formula, symmetry, system, functional, remark, result
BrHfISe2, "P-1, No. 2", -, r2SCAN+rVV10, -, E_hull 17 meV per atom; cohesive energy (E_coh) 4.11 eV per atom; mass per unit volume 6.10 g cm⁻³; E_form (SOC) -1.091 eV per atom
AgAuCa, "Imma, No. 74", cell parameters taken from CaRhAg, GGA-PBEsol, -, electrical resistivity at 300 K 14.2 uOhm cm
Cu2Pt7Sr3, "R-3m, No. 166", -, r²SCAN, -, cell volume per atom 18.7 Å³/atom
Fm-3m Rh(100) on Pnma SrHfO3(010), -, -, r2SCAN+rVV10, this method failed a lab check: work of separation, ideal work of separation (W_sep) 1.82 J/m²
Hg6S3SeTe2, "Cm, No. 8", -, PET-MAD-S 1.6 (machine-learned potential), without LO-TO splitting, highest-frequency Γ mode without LO–TO splitting 257 cm⁻¹
Cl5Cs3I2Sr2, "I4/mmm, No. 139", -, r2SCAN+rVV10, -, Sr-site Vzz 1.10 ×10²¹ V/m²; quadrupole asymmetry parameter for strontium 0.00; magnitude of the Sr quadrupole coupling constant 8.14 MHz; highest zero-field quadrupole resonance frequency of the Sr nuclei 1.36 MHz; I-site Vzz 3.09 ×10²¹ V/m²; quadrupole asymmetry parameter for iodine 0.00
Bi2Ge2Sc5, "Cmce, No. 64", -, r²SCAN, -, imaginary part of the dielectric constant due to interband transitions at 3 eV 13; imaginary part of the dielectric constant due to interband transitions at 5 eV 10
La3Ni, "Pnma, No. 62", -, r²SCAN, -, compression modulus 25 GPa
ITO glass (In:Sn = 65:35), -, -, r2SCAN+rVV10, a learned potential made the glass, harmonic specific heat at 100 K 0.161 J/g·K; harmonic specific heat at 150 K 0.235 J/g·K; harmonic specific heat at 200 K 0.292 J/g·K; harmonic specific heat at 250 K 0.333 J/g·K; harmonic specific heat at 300 K 0.364 J/g·K; harmonic specific heat at 400 K 0.401 J/g·K
AuIn3Ir2Y3, "P-62m, No. 189", -, r²SCAN, -, Au–In nearest-neighbor distance 2.82 Å; Ir–In nearest-neighbor distance 2.83 Å; Y–Ir nearest-neighbor distance 3.01 Å
CuHf4Pt, "P4/mmm, No. 123", -, SevenNet-0 (machine-learned potential), without LO-TO splitting, highest-frequency Γ mode without LO–TO splitting 141 cm⁻¹
SiAsCl, R3m, -, r2SCAN+rVV10 shifted to the HSE06 gap, -, zero-frequency electronic refractive index 2.44; ε_inf 5.97; n(589 nm) 2.61; long-wavelength birefringence 0.340; Δn at 589 nm 0.465; νd 11
LiPbBiF8, I-4, -, r2SCAN shifted to the HSE06 gap, -, photon energy hν at the 1 per micron onset of direct absorption 4.07 eV; calculated absorption onset energy minus bandgap 0.00 eV; photon energy hν at the 10 per micron onset of direct absorption 4.16 eV; direct absorption coefficient at 589 nm 0.00 per μm; limiting efficiency of a 0.5-micrometre-thick solar cell based on the direct absorption spectrum 0.0 %
C14H10O2, "P-1, No. 2", -, r2SCAN+rVV10, -, conduction-band density-of-states effective mass 4.5 m₀; CB effective density of states at 300 K 2.4e+20 cm⁻³; E_CB2 − E_CB1 0.14 eV; mh 3.1 m₀; valence-band density-of-states effective mass 3.7 m₀; Nv at 300 K 1.8e+20 cm⁻³
InScTe3Zn, "P21/m, No. 11", -, HSE06, -, calculated min. direct gap 1.35 eV; calculated Eg (with SOC) 0.76 eV; calculated spin-orbit-corrected direct band-gap energy 1.27 eV
Br2CaI2Na2, "C2/m, No. 12", -, r2SCAN+rVV10 shifted to the HSE06 gap, -, zero-frequency electronic refractive index 1.82; ε_inf 3.30; n(589 nm) 1.86; long-wavelength birefringence 0.056; Δn at 589 nm 0.065; νd 27